DFT results

compound	symmetry	system	theory	result
Cs₃Nb₂Br₉	P6₃/mmc, no. 194	-	r²SCAN+rVV10	centroid of the Cs-projected phonon DOS 53 cm^-1; centroid of the Nb-projected phonon DOS 189 cm^-1; centroid of the Br-projected phonon DOS 107 cm^-1
GeMo₂N₄	Pc, no. 7	-	r²SCAN	net spin moment 0.00 Bohr magnetons per atom
Sc₂GaO₄	Pc, no. 7	-	r²SCAN	calculated energy gap 3.14 eV
orthorhombic LaInO3	Pnma	-	r²SCAN	frequency-pressure slope of the highest phonon mode 6.6 cm-1/GPa; Gruneisen parameter of the highest phonon mode 1.72; minimum mode Grüneisen parameter for frequencies at or above 50 cm-1 0.4; B 159 GPa
Co5Ni2	C2/m	(31-1) surface	r²SCAN	WF 5.00 eV
niobium pentoxide (Nb₂O₅)	P2₁/m, no. 11	-	r²SCAN+rVV10	elastic tensor component C44 34.1 GPa; elastic tensor component C55 40.3 GPa; elastic tensor component C66 57.6 GPa; elastic tensor component C15 24.0 GPa; elastic tensor component C25 -8.5 GPa; elastic tensor component C35 -19.0 GPa
KVTeO₆	P-31c, no. 163	-	HSE06	calculated energy gap 3.01 eV
tetragonal Cu₂ZnGeTe₄ (001)/cubic InAs (100) heterojunction	-	-	r²SCAN+rVV10 with HSE06 band edges	VBO (film relative to the substrate) 0.329 eV; CBO (film relative to the substrate) 0.428 eV